{"compound": "WC-type MoN", "space_group": "#187", "method": "r²SCAN", "total spin moment [μB per formula unit]": 0.00}
{"compound": "CsCl-type TiCo", "method": "r²SCAN", "total spin moment [μB per formula unit]": 0.89}
{"compound": "ScS", "space_group": "P63/mmc", "method": "GGA-PBEsol", "total spin moment [μB per formula unit]": 0.00}
{"compound": "monoclinic Ga2GeTe4", "space_group": "#8", "method": "r²SCAN+rVV10", "total spin moment [μB per formula unit]": 0.00}
{"compound": "rhombohedral NiGaF6", "space_group": "#148", "method": "WC", "remark": "other calculations of this phase find no net moment", "total spin moment [μB per formula unit]": 1.00}
{"compound": "rhombohedral Fe2Co2Si", "space_group": "#166", "method": "DFT-LDA", "total spin moment [μB per formula unit]": 6.40}
{"compound": "Sm2TlTe", "space_group": "Cmcm", "method": "HSE", "remark": "4f moments left out", "total spin moment [μB per formula unit]": 0.00}
{"compound": "orthorhombic LaPd3Pt2", "space_group": "#38", "method": "r²SCAN", "total spin moment [μB per formula unit]": 0.00}
{"compound": "orthorhombic Na3Cr4O8", "space_group": "#59", "method": "r²SCAN", "remark": "another spin order may be lower", "total spin moment [μB per formula unit]": 10.99}
{"compound": "CaSn2Te3", "space_group": "Cmmm", "method": "r²SCAN", "total spin moment [μB per formula unit]": 0.00}
{"compound": "Fe3S4", "space_group": "F-43m", "method": "r²SCAN", "remark": "another spin order may be lower", "total spin moment [μB per formula unit]": 2.99}
{"compound": "orthorhombic InNi3", "space_group": "#47", "method": "GGA-PBEsol", "total spin moment [μB per formula unit]": 0.45}
{"compound": "cubic Mg4HfRh6As6", "space_group": "#229", "method": "r²SCAN", "total spin moment [μB per formula unit]": 0.00}
{"compound": "rhombohedral Ba3Nd2Y2O9", "space_group": "#155", "method": "r²SCAN", "remark": "4f moments left out", "total spin moment [μB per formula unit]": 0.00}
{"compound": "BaCo3Ni2", "space_group": "P6/mmm", "method": "HSE", "remark": "doubtful: the cell isn't fully relaxed; another spin order may be lower", "total spin moment [μB per formula unit]": 6.72}
{"compound": "orthorhombic Cu3BrCl2", "space_group": "#44", "method": "r²SCAN+rVV10", "total spin moment [μB per formula unit]": 0.00}
{"compound": "trigonal CsMnRuO6", "space_group": "#162", "method": "r²SCAN", "remark": "doubtful; another spin order may be lower", "total spin moment [μB per formula unit]": 2.04}
{"compound": "LaIrPtAl2", "space_group": "I4mm", "method": "GGA-PBE", "total spin moment [μB per formula unit]": 0.00}
{"compound": "SiS2", "space_group": "P-4m2", "method": "r²SCAN+rVV10", "total spin moment [μB per formula unit]": 0.00}
{"compound": "orthorhombic MgCoIr", "space_group": "#63", "method": "GGA-PBEsol", "total spin moment [μB per formula unit]": 0.00}
{"compound": "Li2ZnSiO4", "space_group": "Pmn21", "method": "GGA-PBE", "total spin moment [μB per formula unit]": 0.00}
{"compound": "rhombohedral Y2Mg2Si2Te", "space_group": "#166", "method": "r²SCAN+rVV10", "total spin moment [μB per formula unit]": 0.00}
{"compound": "cubic CrFe4Co", "space_group": "#216", "method": "HSEsol", "remark": "another spin order may be lower", "total spin moment [μB per formula unit]": 16.55}
{"compound": "Zr2NiZnB2", "space_group": "Amm2", "method": "r²SCAN", "total spin moment [μB per formula unit]": 0.00}